DFT results

formula, symmetry, system, method, remark, result
wurtzite gallium nitride, "P63mc, No. 186", lithium-manganese pair (Li(i)–Mn(Ga)), HSE06, shallow levels aren't counted, maximum stable charge 2 e; minimum stable charge 0 e
disilicon dinitride oxide (Si2N2O), "Cmc21, No. 36", hydrogen-vacancy pair (H(i)–V(Si)), HSE06, the host may rearrange around v_Si–H_i(+1); shallow levels aren't counted, maximum stable charge 1 e
4H-SiC, P63mc, B on C's site next to Sc on Si's site, HSE06, B_C–Sc_Si(+3) can rearrange into a lower defect; B_C–Sc_Si(+3) has rearranged away from the named sites; B_C–Sc_Si can rearrange into a lower defect; shallow levels aren't counted, maximum stable charge 3 e
HfZrO4, Pc, "Ga on Hf's site next to La on Zr's site, an ordered alloy", HSE06, the host may rearrange around Ga_Hf–La_Zr(0); shallow levels aren't counted, maximum stable charge 0 e
baddeleyite (zirconia), -, vacancy-chlorine pair (V(O)–Cl(O)), HSE06, Cl_O–v_O(+5) may not be converged; shallow levels aren't counted, maximum stable charge 5 e
cubic scandium oxide, "Ia-3, No. 206", zirconium at the scandium position, HSE06, shallow levels aren't counted, maximum stable charge 1 e; minimum stable charge -1 e
MgO, Fm-3m, B on Mg's site next to Ga on Mg's site, HSE06, shallow levels aren't counted, maximum stable charge 2 e
α-germanium, -, phosphorus-bismuth pair (P(Ge)–Bi(Ge)), HSE06, shallow levels aren't counted, maximum stable charge 2 e; minimum stable charge 0 e
2H-MoS2, P63/mmc, C on S's site, HSE06, shallow levels aren't counted, maximum stable charge 0 e; minimum stable charge -2 e
HfSiO4, I41/amd, B on Si's site next to N on O's site, HSE06, B_Si–N_O(+4) has rearranged away from the named sites; shallow levels aren't counted, maximum stable charge 4 e
bixbyite In2O3, Ia-3, Hf on In's site next to a vacancy of O, HSE06, shallow levels aren't counted, maximum stable charge 3 e; minimum stable charge 1 e
rutile tin dioxide, -, aluminum-aluminum pair (Al(Sn)–Al(Sn)), HSE06, shallow levels aren't counted, maximum stable charge 1 e; minimum stable charge -2 e
cubic Y2O3, Ia-3, Ca on Y's site next to a vacancy of Y, HSE06, Ca_Y–v_Y(+2) can rearrange into a lower defect; the host may rearrange around Ca_Y–v_Y(+2); shallow levels aren't counted, maximum stable charge 2 e
beta-silicon nitride, -, silicon-aluminum pair (Si(N)–Al(Si)), HSE06, Al_Si–Si_N(+4) may not be converged; shallow levels aren't counted, maximum stable charge 4 e
alpha-alumina, "R-3c, No. 167", zirconium-carbon pair (Zr(Al)–C(O)), HSE06, C_O–Zr_Al(+7) has rearranged away from the named sites; C_O–Zr_Al(+7) may not be converged; the host may rearrange around C_O–Zr_Al(+7); shallow levels aren't counted, maximum stable charge 7 e